When BaIn2O4 (space group Pnma) (at 600 K) is calculated with DFT-r2SCAN, the phononic part of the thermal conductivity is 3.1 W m⁻¹ K⁻¹, the lattice thermal conductivity κ_l in the absence of isotopic disorder is 3.1 W m⁻¹ K⁻¹, the phonon thermal conductivity for a grain size of 100 nm is 2.6 W m⁻¹ K⁻¹, the thermal diffusivity due to phonons is 1.1 mm²/s, the constant-volume volumetric heat capacity ρc_v is 2.78 MJ/(m³ K) and the anharmonic linewidth/frequency (heat-capacity-weighted, %) is 4.9.

When rhombohedral LiK₃Rb₄Br₈ (space group #166) is calculated with r2SCAN+rVV10, the m_h* (ab plane) is 3.3 mₑ and the m_h* (∥ c) is 3.3 mₑ.

We ran DFT-r2SCAN on tetragonal Ga₄InIr₅ (space group #123) and found that its ⟨ε_2^inter⟩ (800–2500 nm) is 27.

When Bi₄Se₃ (0001) deposited on rhombohedral GeTe (11-20) is calculated with r2SCAN+rVV10, the shortest interfacial contact distance is 3.24 Å and the interfacial dipole is -0.24 eV.

We ran r2SCAN+rVV10 on Tl3Sc3USe8 (space group R-3m) and found that its m_h* (ab plane) is 1.5 mₑ and its m_h* (∥ c) is 0.92 mₑ.

When monoclinic HNiOCl (space group #8) (parallel spins) is calculated with DFT-PBEsol, the volume per atom is 12.5 A^3/atom.

When V_{Sn} in orthorhombic SnSr₂S₄ (space group #40) (in the growth limit that most favours this defect) is calculated with r2SCAN+rVV10 with HSE06 band edges (remark: further charges may be stable), the defect formation energy of the +3 charge state for E_F at the valence band edge is -0.48 eV, the defect formation energy of the +2 charge state for E_F at the valence band edge is -0.39 eV, the defect formation energy of the +1 charge state for E_F at the valence band edge is 1.20 eV, the defect formation energy of the 0 charge state for E_F at the valence band edge is 2.53 eV, the defect formation energy of the -1 charge state for E_F at the valence band edge is 5.00 eV and the defect formation energy of the -2 charge state for E_F at the valence band edge is 7.15 eV.

We ran DFT-r2SCAN on crystalline Nb3MoN4 on amorphous ZrO2 with 7 O/nm² between them (remark: a learned potential made the glass; this method failed its lab check) and found that its effective work function of the metal on the dielectric is 5.020 eV.